Formula & Space group & Method & Result \\
\hline
In2BNAs2 & P3m1 & HSE06 & unit-cell volume (Z = 1) 113.4 Å³ \\
Li$_{2}$O & Fm$\bar{3}$m, cubic & AM05 & unit-cell volume (12 atoms) 97.63 Å³ \\
ordered InTe$_{0.25}$Se$_{0.25}$S$_{0.5}$ & Cm, monoclinic & PET-OMat-S+D3(BJ) (machine-learned potential) & unit-cell volume (16 atoms) 475.6 Å³ \\
TaRh$_{2}$ & Cmmm, orthorhombic & r2SCAN & unit-cell volume 179.3 Å³; number of atoms in the cell 12; volume per atom 14.94 Å³ \\
MgMnRh$_{2}$ & R$\bar{3}$m, rhombohedral & HSEsol & unit-cell volume (hexagonal axes) 168.4 Å³; number of formula units Z 3; volume per atom 14.04 Å³ \\
NaCu$_{3}$Pb$_{5}$ & P6/mmm, hexagonal & r2SCAN & unit-cell volume (9 atoms) 225.3 Å³ \\
SnPbSTe & R3m & LDA & unit-cell volume (hexagonal axes) 327.6 Å³; number of formula units Z 3; volume per atom 27.30 Å³ \\
BaPd$_{2}$Si$_{2}$ & I4/mmm, tetragonal & r2SCAN & unit-cell volume (10 atoms) 216.8 Å³ \\
NbW3GeSi7 & Cm, #8 & PBEsol & unit-cell volume 331.5 Å³; number of formula units Z 2; volume per atom 13.81 Å³ \\
LaPbAlZrO$_{6}$ & F$\bar{4}$3m, cubic & LDA & unit-cell volume (40 atoms) 479.5 Å³ \\
ordered Zr$_{2.5}$Ti$_{0.5}$ZnIn$_{2}$ & I4/mmm, tetragonal & r²SCAN+SOC & unit-cell volume 485.2 Å³; number of atoms in the cell 24 \\
MnS & Cmc2$_{1}$, orthorhombic & r2SCAN & unit-cell volume (Z = 4) 171.2 Å³ \\
HfGe(PO$_{4}$)$_{2}$ & C2, monoclinic & HSE06 & unit-cell volume (24 atoms) 433.4 Å³ \\
CoNi$_{3}$Ge$_{4}$ & Pm, monoclinic & PBE & unit-cell volume (Z = 1) 110.0 Å³ \\
ZrSe$_{2}$ & P4$_{2}$/nmc, tetragonal & PET-MAD-S 1.6 (machine-learned potential) & unit-cell volume (6 atoms) 147.2 Å³ \\
CoPt2NiGe4 & Pm & r2SCAN & unit-cell volume (8 atoms) 117.7 Å³ \\
MgVSi$_{2}$O$_{6}$ & C2/c, monoclinic & r²SCAN+U & unit-cell volume 414.0 Å³; number of atoms in the cell 40 \\
MgHfNi2 & Fm-3m & SOGGA & unit-cell volume 229.5 Å³; number of atoms in the cell 16 \\
Mn$_{3}$Si & I4mm, tetragonal & r2SCAN & unit-cell volume 100.8 Å³; number of atoms in the cell 8; volume per atom 12.60 Å³ \\
Cs$_{3}$LaTm$_{2}$Se$_{6}$ & C2/m, monoclinic & r²SCAN+rVV10 & unit-cell volume (24 atoms) 780.0 Å³ \\
TaSnSe2 & P63/mmc & PBEsol & unit-cell volume 182.7 Å³; number of atoms in the cell 8 \\
Pt3Se4Te2 & P-3m1 & vdW-DF2 & unit-cell volume (Z = 1) 238.3 Å³ \\
Ta2MoO6 & P-31m & PBEsol+U & unit-cell volume (9 atoms) 106.6 Å³ \\
ScRhCu$_{4}$ & F$\bar{4}$3m, cubic & LDA & unit-cell volume (24 atoms) 302.3 Å³ \\
Zn$_{2}$TiMnO$_{6}$ & P4/mmm, tetragonal & PBE & unit-cell volume (10 atoms) 108.2 Å³; volume per atom 10.82 Å³ \\
NbRu2Al & Fm-3m & PET-OMAD-S (machine-learned potential) & unit-cell volume 229.6 Å³; number of formula units Z 4; volume per atom 14.35 Å³ \\
ordered Si$_{0.75}$Ge$_{0.25}$C & P$\bar{4}$3m, cubic & GFN1-xTB (tight binding) & unit-cell volume (8 atoms) 92.04 Å³ \\
hexagonal Mg2Ni & P6222 & PET-OMat-S (machine-learned potential) & unit-cell volume 305.6 Å³; number of formula units Z 6 \\
Sr$_{3}$Fe$_{2}$O$_{4}$I$_{2}$ & I4/mmm, tetragonal & PET-OMat-S (machine-learned potential) & unit-cell volume (Z = 2) 473.5 Å³; volume per atom 21.52 Å³ \\
Ag3Sb & Pmmn & HISS+SOC & unit-cell volume (Z = 2) 156.7 Å³ \\
SiO2 & P6322 & PBEsol & unit-cell volume (Z = 4) 191.5 Å³ \\
In2AsSb & P-4m2 & r2SCAN & unit-cell volume 254.5 Å³; number of formula units Z 2 \\